Simulation summary

compound & symmetry & functional & E_g^PBE0 [eV] \\
\hline
NaAl(CN₂)₂ & Pnma & PBE0 & 5.89 \\